Simulation summary

At the r2SCAN + SOC level, holes in SrMgH4 (Cmc21) shows a thermopower at 300 K for a doping level of 1e+18 cm⁻³ of 476 μV K⁻¹, a thermopower at 300 K for a doping level of 1e+19 cm⁻³ of 281 μV K⁻¹, a thermopower at 300 K for a doping level of 1e+20 cm⁻³ of 113 μV K⁻¹ and a thermopower at 300 K for a doping level of 1e+21 cm⁻³ of 56 μV K⁻¹.
According to HSE06 + SOC, In2SiS3 (P-1) has a thermoelectric power of the undoped crystal at 900 K of -108 μV K⁻¹.
According to r2SCAN+rVV10, C20H15NS (P21) has a calculated minimum direct band gap of 2.77 eV.
According to MGGAC, KAgO2 (C2/m) has an orientationally averaged effective hole mass (harmonic average) of 1.819 mₑ.
According to BEEF-vdW, a rubidium substitutional on barium (14-fold site) in Ba5SnGe2 (Fmmm) (substituted fraction x = 1/20) (remark: doubtful: it includes the strain energy of another functional's geometry) has an energy of substitution of 0.8 eV.
According to PBE0, Ge on Y's site next to interstitial O in cubic Y2O3 (Ia-3) (remark: Ge_Y–O_i(-1) is lower with its parts further apart) has an E_bind for Ge_Y[1+] + O_i[2-] -> (Ge_Y-O_i)[1-] (energy cost of separating the pair) of 0.44 eV.
According to r2SCAN+rVV10, C4H2CdN2O2 (C2/c) has an energy above the convex hull of 250 meV atom⁻¹, a cohesive energy E_c of 5.06 eV atom⁻¹ and a ρ_calc of 3.25 g/cm3.
At the r²SCAN level, ScHfAg6 (Pmm2) shows an average Bader charge of Sc of 1.62 e, an average Bader charge of Hf of 1.66 e and an average Bader charge of Ag of -0.55 e.
According to r²SCAN, TaW2N3 (P3121) has a magnetization M of 0.0 μB per atom.
At the r2SCAN+rVV10 with HSE06 band edges level, a film of Zn(0001) on rock salt-type CaO(001) shows an n-type Schottky barrier of 2.74 eV.
According to r²SCAN, ZrAuAl (P-6m2) has an electric field gradient (EFG) V_zz at zirconium nuclei of -9.94 ×10²¹ V/m², a quadrupole asymmetry parameter for zirconium of 0.00, an abs(C_Q) for Zr of 42.3 MHz, a highest nuclear quadrupole resonance frequency of zirconium of 12.7 MHz, an electric field gradient (EFG) V_zz at aluminum nuclei of 2.33 ×10²¹ V/m² and a quadrupole asymmetry parameter for aluminum of 0.00.
According to r2SCAN+rVV10, against HSE06's band edges, a cadmium substitutional on indium in In2TeS4 (I4/m) has a deepest defect transition level, from the nearer of the VBM and CBM of 0.52 eV, an acceptor ionization energy of 0.52 eV, a classical carrier capture barrier ΔE_b of 0.65 eV and an acceptor PL peak energy of 1.26 eV.